* Zn3Hg3Se4Te2 [P3m1]: DFT (r2SCAN) cell volume 335.6 Å³, number of formula units Z 1